Calculated properties

MgIn2Se4 (I-42m, No. 121) was studied in GGA-PBEsol (remark: doubtful), where its ε_s equals 10.5.